Simulation summary

Crystal & Symmetry & Functional & Remark & Result \\
\hline
Ga3Al2Bi4Sb & P1 & DFT-LDA & - & unit-cell volume 301.0 Å³; number of formula units Z 1 \\
CdIn2Te2Se2 & C2 & HSE06+D3 & - & unit-cell volume 429.0 Å³; number of atoms in the cell 14 \\
CsCl-type CoSi & Pm-3m & PET-OMat-S (machine-learned potential) & - & unit-cell volume (Z = 1) 21.60 Å³ \\
MgNi2P & Pnma & r2SCAN meta-GGA & - & conventional cell volume (16 atoms) 200.8 Å³; volume per atom 12.55 Å³ \\
Ta5Mo4 & I4/mmm & r2SCAN meta-GGA & - & unit cell volume 302.8 Å³; number of formula units Z 2 \\
ScBi2FeO6 & R3 & DFT (PBEsol) & not the ground state & volume of the unit cell (hexagonal axes) 387.7 Å³; number of atoms in the cell 30 \\
Cs4PtAu3 & P-3m1 & r2SCAN+rVV10 & - & unit cell volume (Z = 1) 300.1 Å³; volume per atom 37.51 Å³ \\
LaO & F-43m & r2SCAN meta-GGA & - & cell volume V (Z = 4) 180.7 Å³ \\
GeBrCl & P4mm & rev-vdW-DF2 & - & cell volume V (3 atoms) 89.97 Å³; volume per atom 29.99 Å³ \\
Cs3P2Br9 & P-3m1 & DFT (PBEsol) & - & conventional cell volume (14 atoms) 453.2 Å³ \\
Li5RhPd4In6 & F-43m & r2SCAN+rVV10 & - & unit cell volume (128 atoms) 2112 Å³ \\
SrAuSi & P6_3/mmc & WC & - & unit-cell volume 144.1 Å³; number of atoms in the cell 6 \\